DFT results

Within GGA-PBE, Ta2WPtSi4 [Pm] is found to have a cell volume (Z = 1) of 121.7 Å³.
Within r²SCAN, MgZn2In2O6 [R3m] is found to have a cell volume (hexagonal axes, 33 atoms) of 418.9 Å³ and a volume per atom of 12.69 Å³.
Within r2SCAN+rVV10, Ba2InTe4 [P-1] is found to have a cell volume (Z = 4) of 1072 Å³.
Within r²SCAN, CrIr5 [Amm2] is found to have a cell volume (Z = 2) of 166.1 Å³.
Within r²SCAN, Ti4Hg2ON [P-3m1] is found to have a cell volume of 113.5 Å³ and a number of formula units Z of 1.
Within r2SCAN+rVV10, Cs2CaMgBi2 [P-4m2] is found to have a cell volume of 245.0 Å³, a number of atoms in the cell of 6 and a volume per atom of 40.84 Å³.
Within r²SCAN, KTaO3 [Pnma] is found to have a cell volume of 304.4 Å³ and a number of formula units Z of 4.
rock-salt SnS [Fm-3m] was studied in DFT-LDA, where its cell volume (Z = 4) equals 185.3 Å³ and its volume per atom equals 23.16 Å³.
Within SCAN, Tl3AsS4 fangite is found to have a cell volume (32 atoms) of 901.4 Å³ and a volume per atom of 28.17 Å³.
Within r²SCAN, Lu2ZnGa2O7 [P6_3mc] is found to have a cell volume of 286.6 Å³, a number of atoms in the cell of 24 and a volume per atom of 11.94 Å³.
Nb2Os [P-3m1] was studied in DFT-LDA, where its cell volume (Z = 2) equals 95.66 Å³.
Within GGA-PBEsol, CrMoN2 [P4/mmm] is found to have a cell volume (4 atoms) of 37.13 Å³.
C22H10Cl2F2O4 [P2_1/c] was studied in r2SCAN+rVV10, where its cell volume (Z = 2) equals 870.4 Å³.
Zr2GeAs [Cmcm] was studied in r²SCAN, where its cell volume (Z = 4) equals 313.6 Å³.
Within r²SCAN, Rb3TeO4F [P-43m] is found to have a cell volume of 205.1 Å³, a number of atoms in the cell of 9 and a volume per atom of 22.79 Å³.
HfZrTiS6 [Cm] was studied in HSE06+D3(BJ), where its cell volume (18 atoms) equals 364.0 Å³.
Within HSE06+D3, CsMg2BiTe [Pnma] is found to have a cell volume of 666.0 Å³ and a number of atoms in the cell of 20.
Ni6Zn2C [P4/mmm] was studied in GGA-PBEsol, where its cell volume equals 94.84 Å³, its number of formula units Z equals 1 and its volume per atom equals 10.54 Å³.
galena (PbS) was studied in DFT-LDA, where its cell volume (8 atoms) equals 198.8 Å³.
Within MACE-MPA-0 (machine-learned potential), Ba2SnTiO6 [Fm-3m] is found to have a cell volume (40 atoms) of 550.7 Å³.
Within r²SCAN, Sc6WN8 [Fmm2] is found to have a cell volume (Z = 4) of 710.4 Å³.
Within GGA-PBEsol, W3Nb5 [Cmm2] is found to have a cell volume of 267.4 Å³ and a number of atoms in the cell of 16.
Within r2SCAN+rVV10, La2(CN2)3 [R-3c] is found to have a cell volume (hexagonal axes) of 1267 Å³ and a number of atoms in the cell of 66.
Within r²SCAN, TiNb2MoC4 [R-3m] is found to have a cell volume (hexagonal axes, Z = 3) of 258.0 Å³ and a volume per atom of 10.75 Å³.
MoRh [P4/mmm] was studied in GGA-PBEsol, where its cell volume (2 atoms) equals 28.52 Å³.
Within HSE06+D3, LaPd2As2 [I4/mmm] is found to have a cell volume of 183.5 Å³ and a number of atoms in the cell of 10.
Within DFT-LDA, MnCo2O4 [I4_1/amd] is found to have a cell volume (Z = 4) of 254.3 Å³.
Within GGA-PBEsol, Zr3ZnN [Cmcm] is found to have a cell volume of 332.8 Å³ and a number of atoms in the cell of 20.
Within PBE+D3(BJ), Ga3PAs2 [P3m1] is found to have a cell volume (Z = 1) of 133.8 Å³.
Within GGA-PBEsol, NbSTe [R3m] is found to have a cell volume (hexagonal axes) of 198.6 Å³ and a number of formula units Z of 3.
Within r²SCAN, omega-phase Zr is found to have a cell volume of 69.41 Å³, a number of atoms in the cell of 3 and a volume per atom of 23.14 Å³.
Pb2Hg2Se3Te [P3m1] was studied in r2SCAN+rVV10, where its cell volume equals 277.0 Å³, its number of formula units Z equals 1 and its volume per atom equals 34.63 Å³.